DFT results

| crystal | space group | system | functional | remark | result |
|---|---|---|---|---|---|
| La4O3N | Pm-3m | (100) surface | r²SCAN | - | surface formation energy 0.87 J/m^2 |
| In2Pd6B | Fm-3m | - | r²SCAN | - | Pd 4d partial density of states at the Fermi level per eV per Pd atom 0.29; In 5s partial density of states at the Fermi level per eV per In atom 0.029; In 5p partial density of states at the Fermi level per eV per In atom 0.49; B 2p partial density of states at the Fermi level per eV per B atom 0.26 |
| Au2Ge2BiSb | Pm | +1% uniaxial strain along [001] | WC | - | average DOS within approximately ±0.2 eV of the Fermi level 0.460 states/eV per atom |
| Zr2N2S | P-3m1 | - | RPA@r2SCAN | - | formation enthalpy -1.87 eV atom⁻¹ |
| VGe2 | P6_222 | - | r²SCAN | - | magnon bandwidth 113 meV |
| Mo10B4AsP | I422 | uniaxial [100] strain of -1% | r2SCAN+D3(BJ) | - | volume per atom 12.4 Å^3/atom |
| Al2HfSc9 | P4/mmm | - | r²SCAN | metallic, and in good metals electrons carry most of the heat | B/G 1.71; longitudinal sound velocity 5.45 km s⁻¹; transverse speed of sound 3.13 km s⁻¹; average elastic wave velocity v_m 3.47 km s⁻¹; θ_D 366 K; minimum phonon thermal conductivity 0.82 W/m-K |
| TaAlO4 | P2/c | - | the study of doping limits (r2SCAN, against HSE06's band edges) | - | p-type dopability limit above the valence band edge 1.88 eV; n-type doping limit below the conduction band minimum 0.43 eV |